DFT results

hexagonal Hf4CuInC2 [P-6m2]
functional: DFT-r2SCAN
absorptive part of the interband relative permittivity at 0.5 eV: 36
absorptive part of the interband relative permittivity at 0.75 eV: 31
absorptive part of the interband relative permittivity at 1 eV: 45
absorptive part of the interband relative permittivity at 1.25 eV: 32
absorptive part of the interband relative permittivity at 1.5 eV: 17
absorptive part of the interband relative permittivity at 2 eV: 12

orthorhombic LaAg7Zn5 [Imm2]
functional: DFT-r2SCAN
absorptive part of the interband relative permittivity at 3 eV: 6.0
absorptive part of the interband relative permittivity at 5 eV: 5.2

cubic Ba2BiTeO6 [Fm-3m]
functional: DFT-r2SCAN
absorptive part of the interband relative permittivity at 0.5 eV: 0.00
absorptive part of the interband relative permittivity at 0.75 eV: 0.00
absorptive part of the interband relative permittivity at 1 eV: 0.00
absorptive part of the interband relative permittivity at 1.25 eV: 0.00
absorptive part of the interband relative permittivity at 1.5 eV: 0.00
absorptive part of the interband relative permittivity at 2 eV: 0.62

monoclinic Pd2PtZn8 [C2/m]
functional: DFT-r2SCAN
absorptive part of the interband relative permittivity at 3 eV: 10
absorptive part of the interband relative permittivity at 5 eV: 6.9

trigonal CrMnSb2 [P-3m1]
functional: DFT-r2SCAN
absorptive part of the interband relative permittivity at 3 eV: 12
absorptive part of the interband relative permittivity at 5 eV: 8.6

orthorhombic CaAu7Ga2Sn2 [Cmmm]
functional: DFT-r2SCAN
absorptive part of the interband relative permittivity at 0.5 eV: 91
absorptive part of the interband relative permittivity at 0.75 eV: 83
absorptive part of the interband relative permittivity at 1 eV: 71
absorptive part of the interband relative permittivity at 1.25 eV: 48
absorptive part of the interband relative permittivity at 1.5 eV: 37
absorptive part of the interband relative permittivity at 2 eV: 23

tetragonal BaSrNiO4 [I4mm]
functional: r2SCAN+U
absorptive part of the interband relative permittivity at 3 eV: 2.8
absorptive part of the interband relative permittivity at 5 eV: 0.78

orthorhombic Ba6PtAu5 [Cmmm]
functional: DFT-r2SCAN
absorptive part of the interband relative permittivity at 0.5 eV: 7.2
absorptive part of the interband relative permittivity at 0.75 eV: 2.2
absorptive part of the interband relative permittivity at 1 eV: 4.0
absorptive part of the interband relative permittivity at 1.25 eV: 4.8
absorptive part of the interband relative permittivity at 1.5 eV: 5.4
absorptive part of the interband relative permittivity at 2 eV: 5.6

rhombohedral LaNi2Ga [R-3m]
functional: DFT-r2SCAN
absorptive part of the interband relative permittivity at 0.5 eV: 40
absorptive part of the interband relative permittivity at 0.75 eV: 27
absorptive part of the interband relative permittivity at 1 eV: 24
absorptive part of the interband relative permittivity at 1.25 eV: 22
absorptive part of the interband relative permittivity at 1.5 eV: 22
absorptive part of the interband relative permittivity at 2 eV: 16

hexagonal AuTaS2 [P-6m2]
functional: DFT-r2SCAN
absorptive part of the interband relative permittivity at 0.5 eV: 0.00
absorptive part of the interband relative permittivity at 0.75 eV: 0.12
absorptive part of the interband relative permittivity at 1 eV: 3.3
absorptive part of the interband relative permittivity at 1.25 eV: 6.2
absorptive part of the interband relative permittivity at 1.5 eV: 8.3
absorptive part of the interband relative permittivity at 2 eV: 15

Y3Ni2Sn4 [C2/m]
functional: DFT-r2SCAN
absorptive part of the interband relative permittivity at 0.5 eV: 36
absorptive part of the interband relative permittivity at 0.75 eV: 29
absorptive part of the interband relative permittivity at 1 eV: 24
absorptive part of the interband relative permittivity at 1.25 eV: 25
absorptive part of the interband relative permittivity at 1.5 eV: 20
absorptive part of the interband relative permittivity at 2 eV: 15

tetragonal La2Pt3ZnSi4 [P-4m2]
functional: DFT-r2SCAN
absorptive part of the interband relative permittivity at 0.5 eV: 54
absorptive part of the interband relative permittivity at 0.75 eV: 29
absorptive part of the interband relative permittivity at 1 eV: 21
absorptive part of the interband relative permittivity at 1.25 eV: 18
absorptive part of the interband relative permittivity at 1.5 eV: 15
absorptive part of the interband relative permittivity at 2 eV: 13

orthorhombic MgZrAu4 [Cmmm]
functional: DFT-r2SCAN
absorptive part of the interband relative permittivity at 0.5 eV: 36
absorptive part of the interband relative permittivity at 0.75 eV: 24
absorptive part of the interband relative permittivity at 1 eV: 12
absorptive part of the interband relative permittivity at 1.25 eV: 12
absorptive part of the interband relative permittivity at 1.5 eV: 13
absorptive part of the interband relative permittivity at 2 eV: 16

La6Ir2Pt [P-31m]
functional: DFT-r2SCAN
absorptive part of the interband relative permittivity at 3 eV: 11
absorptive part of the interband relative permittivity at 5 eV: 7.7

rhombohedral MgAg5 [R32]
functional: DFT-r2SCAN
absorptive part of the interband relative permittivity at 3 eV: 1.6
absorptive part of the interband relative permittivity at 5 eV: 3.7

Au2GeBi [R3m]
functional: DFT-r2SCAN
absorptive part of the interband relative permittivity at 3 eV: 11
absorptive part of the interband relative permittivity at 5 eV: 4.5

monoclinic ScZr2Ag [Cm]
functional: DFT-r2SCAN
absorptive part of the interband relative permittivity at 3 eV: 13
absorptive part of the interband relative permittivity at 5 eV: 5.4

Ni2AlSi [P21]
functional: DFT-r2SCAN
absorptive part of the interband relative permittivity at 3 eV: 14
absorptive part of the interband relative permittivity at 5 eV: 11

rhombohedral Sc4PdAgGa2 [R-3m]
functional: DFT-r2SCAN
absorptive part of the interband relative permittivity at 3 eV: 9.5
absorptive part of the interband relative permittivity at 5 eV: 10

tetragonal Pd9Al2Sb [P4/mmm]
functional: DFT-r2SCAN
absorptive part of the interband relative permittivity at 3 eV: 13
absorptive part of the interband relative permittivity at 5 eV: 5.6

orthorhombic LaRhSi [Pnma]
functional: DFT-r2SCAN
absorptive part of the interband relative permittivity at 0.5 eV: 45
absorptive part of the interband relative permittivity at 0.75 eV: 41
absorptive part of the interband relative permittivity at 1 eV: 41
absorptive part of the interband relative permittivity at 1.25 eV: 26
absorptive part of the interband relative permittivity at 1.5 eV: 20
absorptive part of the interband relative permittivity at 2 eV: 16

Sr3Ca4Sn3N2 [Cmmm]
functional: DFT-r2SCAN
absorptive part of the interband relative permittivity at 3 eV: 11
absorptive part of the interband relative permittivity at 5 eV: 5.6

monoclinic Sr3Cu4Zn2 [C2/m]
functional: DFT-r2SCAN
absorptive part of the interband relative permittivity at 0.5 eV: 99
absorptive part of the interband relative permittivity at 0.75 eV: 52
absorptive part of the interband relative permittivity at 1 eV: 32
absorptive part of the interband relative permittivity at 1.25 eV: 22
absorptive part of the interband relative permittivity at 1.5 eV: 15
absorptive part of the interband relative permittivity at 2 eV: 9.2

rhombohedral Ca4Pt3Ag [R-3m]
functional: DFT-r2SCAN
absorptive part of the interband relative permittivity at 0.5 eV: 24
absorptive part of the interband relative permittivity at 0.75 eV: 25
absorptive part of the interband relative permittivity at 1 eV: 35
absorptive part of the interband relative permittivity at 1.25 eV: 34
absorptive part of the interband relative permittivity at 1.5 eV: 26
absorptive part of the interband relative permittivity at 2 eV: 16